Calculated properties

With r2SCAN meta-GGA, we obtain for ScGaAl2N4 (Cmmm, no. 65) a volume per atom of 9 Å³/atom.
Calculations on PdSi3P4 (I-42m, no. 121) with SG4 yield a volume per atom of 18 Å³/atom.